{"compound": "IrNiSi₄", "space_group": "R3̄m, #166", "method": "GGA-PBEsol", "unit cell volume (hexagonal axes) [Å³]": 255.4, "number of formula units Z": 3}